Calculated properties

* Pt₂BaS₃ [P4₁2₁2], self-trapped hole (STH): r2SCAN (remark: no self-trapped carrier was found) trapping energy E_trap 0.00 eV
* magnesium aluminate [P3m1], at 300 kelvin: r2SCAN frequency at 50% cumulative lattice thermal conductivity for 100 nm grains 142 cm-1, frequency at 90% cumulative lattice thermal conductivity for 100 nm grains 278 cm-1
* La(H2PO2)3 [P-1]: r2SCAN shifted to the HSE06 gap RI (long-wavelength limit) 1.64, ε_inf 2.68, index of refraction n for 589 nm light 1.65, long-wavelength refractive-index anisotropy 0.022, double refraction for 589 nm light 0.023, Abbe number Vd 60
* Ca12As6N [R-3]: r2SCAN+rVV10 distance to the convex hull 111 meV per atom, atomisation energy per atom 3.79 eV/atom, density 2.93 g/cm3
* CdGdFrSe₃ [Cmcm]: r2SCAN+rVV10 conduction-band effective mass along c 18 mₑ, electron effective mass along a 26 mₑ
* Co₂Ir(001) surface [C2/m], 5.8 Å thin film: PBEsol electronic density of states near the Fermi level (within about 0.2 eV) 1.228 states/eV per atom, electron spin polarization in an energy window around EF -25.21 %, maximum atom-resolved spin moment 1.825 μB
* Heusler ScPd2Al [Fm-3m], Ga substituting for Al, 1 in 8: PBEsol energy of substitution 0.27 eV
* SnHgAg₂Se₂Te₂ [Fmm2]: PBEsol electronic density of states near the Fermi level (within about 0.2 eV) 0.115 states/eV per atom, Voigt–Reuss–Hill shear modulus 13.09 GPa, Hill Young's modulus EH 36.04 GPa, Poisson's ratio (Voigt–Reuss–Hill average) 0.376, longitudinal acoustic velocity (polycrystalline average) 3.172 km/s, aggregate shear-wave velocity VS 1.414 km/s
* CoNpC₂ [Amm2]: r2SCAN plasma energy ħω_p 1.29 eV, RMS Fermi velocity 1.42 ×10⁵ m/s, ρ0 × λ 48.8 ×10⁻¹⁶ Ω m², lowest Drude plasma frequency 0.83 eV, ωp,max 1.62 eV, electrical resistivity times electron mean free path (ρ·λ) for transport along the best axis 36.4 ×10⁻¹⁶ Ω m²
* Fe₂YSi₂ [I4/mmm]: r2SCAN single-axis rms displacement u_rms (Y, 298 K) 0.068 Å, single-axis rms displacement u_rms (Fe, 298 K) 0.072 Å, single-axis rms displacement u_rms (Si, 298 K) 0.071 Å
* NbHf₃C₃N [Amm2]: BEEF-vdW electronic density of states near the Fermi level (within about 0.2 eV) 0.279 states/eV per atom
* olivine-type MnMgGeO₄: r2SCAN+U bandgap pressure coefficient αP -18.9 meV/GPa, theoretical hydrostatic deformation potential of the gap (dE_g/dlnV) 2.25 eV, theoretical derivative of the smallest direct gap with respect to ln V 2.10 eV, d(log moment)/d(log volume) 0.07, bulk modulus B 119 GPa